Calculated properties

Y2ScGaN4 (yttrium scandium gallium nitride) (C2/m, no. 12) was studied in GGA-PBEsol, where its ρ_calc equals 5.846 g/cm3, its mean nearest-neighbour (NN) spacing equals 2.250 Å, its a-axis lattice constant equals 10.68 Å, its lattice parameter b equals 3.255 Å, its lattice constant c equals 5.762 Å and its lattice angle β of the conventional cell equals 98.48 °.
Within r²SCAN, Ba7PbO8 (barium lead oxide) (R3m, no. 160) is found to have a ρ_calc of 6.40 g/cm3 and an atomisation energy per atom of 5.06 eV atom⁻¹.
Within r²SCAN+rVV10, NbMoInB2 (Pmmn) is found to have a ρ_calc of 7.84 g/cm3, an E_hull (compound itself excluded from the hull) of 20 meV atom⁻¹, an atomisation energy per atom of 6.15 eV atom⁻¹ and a DOS at the Fermi level of 0.35 per eV per atom.
ScNi3H (scandium nickel hydride) (Pm-3m, no. 221) was studied in r²SCAN, where its ρ_calc equals 7.20 g/cm3, its E_hull (compound itself excluded from the hull) equals 49 meV atom⁻¹ and its atomisation energy per atom equals 4.41 eV atom⁻¹.
CdSbP (I2_12_12_1, no. 24) was studied in r²SCAN, where its ρ_calc equals 5.508 g/cm3, its mean nearest-neighbour (NN) spacing equals 2.569 Å, its a-axis lattice constant equals 4.814 Å, its lattice parameter b equals 7.551 Å, its lattice constant c equals 8.795 Å and its average nearest-neighbor distance at the 2-coordinate Sb site equals 2.537 Å.
Within r²SCAN, the Hf-Au-Li compound Hf2Au3Li (P4mm, no. 99) is found to have a ρ_calc of 14.72 g/cm3, a mean nearest-neighbour (NN) spacing of 2.808 Å, an a-axis lattice constant of 3.522 Å, a lattice constant c of 8.687 Å and an average nearest-neighbor distance at the 10-coordinate Li site of 2.855 Å.
Within HSE06+D3, SbOI (P4/nmm, no. 129) is found to have a ρ_calc of 6.296 g/cm3, a mean nearest-neighbour (NN) spacing of 2.598 Å, an a-axis lattice constant of 3.852 Å, a lattice constant c of 9.407 Å and an average nearest-neighbor distance at the 8-coordinate I site of 3.423 Å.
Within r²SCAN+rVV10, CaSnSe2 (calcium tin selenide) (P4/mmm, no. 123) is found to have a ρ_calc of 4.97 g/cm3, an E_hull (compound itself excluded from the hull) of 23 meV atom⁻¹, an atomisation energy per atom of 4.14 eV atom⁻¹ and a DOS at the Fermi level of 0.00 per eV per atom.